Computed values

crystal, symmetry, functional, shortest distance from K to its first shell of neighbours [Å], longest distance from K to its first shell of neighbours [Å]
K2NbCl2Br4, #12, r²SCAN, 3.242, 3.740